First-principles data

crystal; space group; method; p type limit above valence band [eV]; n type limit below conduction band [eV]
L21 Fe2TiSi; -; r²SCAN with HSE06 band edges; -0.18; 0.77
YSc3O6; Ia-3; r²SCAN with HSE06 band edges; 0.72; -0.33